{"formula": "Hf2ZrCo2Pd2As4", "sg": "No. 6", "xc": "DFT (r2SCAN)", "minimum cobalt–arsenic bond distance d_min [Å]": 2.30, "minimum palladium–arsenic bond distance d_min [Å]": 2.48, "minimum hafnium–arsenic bond distance d_min [Å]": 2.64, "minimum zirconium–arsenic bond distance d_min [Å]": 2.72}
{"formula": "HfZr12Bi3", "sg": "No. 47", "xc": "DFT (r2SCAN)", "Zr–Zr nearest-neighbor distance [Å]": 2.76, "minimum hafnium–zirconium bond distance d_min [Å]": 3.15, "minimum zirconium–bismuth bond distance d_min [Å]": 3.16}
{"formula": "K2CeI2Cl4", "sg": "No. 12", "xc": "r²SCAN+rVV10", "minimum cerium–chlorine bond distance d_min [Å]": 2.62, "minimum cerium–iodine bond distance d_min [Å]": 3.01, "minimum potassium–chlorine bond distance d_min [Å]": 3.20}
{"formula": "BaZnSe2", "sg": "No. 26", "xc": "r²SCAN+rVV10", "minimum zinc–selenium bond distance d_min [Å]": 2.30, "minimum barium–selenium bond distance d_min [Å]": 3.21}
{"formula": "C10H12CdN4O4", "sg": "No. 2", "xc": "r²SCAN+rVV10", "minimum nitrogen–hydrogen bond distance d_min [Å]": 1.05, "minimum carbon–hydrogen bond distance d_min [Å]": 1.08, "minimum carbon–oxygen bond distance d_min [Å]": 1.26, "minimum carbon–nitrogen bond distance d_min [Å]": 1.33, "C–C nearest-neighbor distance [Å]": 1.39, "minimum cadmium–oxygen bond distance d_min [Å]": 2.28}
{"formula": "Sr2MnPtO6", "sg": "I4/m", "xc": "r²SCAN+U", "minimum manganese–oxygen bond distance d_min [Å]": 1.91, "minimum platinum–oxygen bond distance d_min [Å]": 2.00, "minimum strontium–oxygen bond distance d_min [Å]": 2.53}
{"formula": "Na2AgNpS4", "sg": "No. 10", "xc": "DFT (r2SCAN)", "minimum silver–sulfur bond distance d_min [Å]": 2.60, "minimum neptunium–sulfur bond distance d_min [Å]": 2.60, "minimum sodium–sulfur bond distance d_min [Å]": 2.85}
{"formula": "Mg4PdSb", "sg": "No. 15", "xc": "DFT (r2SCAN)", "minimum magnesium–palladium bond distance d_min [Å]": 2.63, "minimum magnesium–antimony bond distance d_min [Å]": 2.94}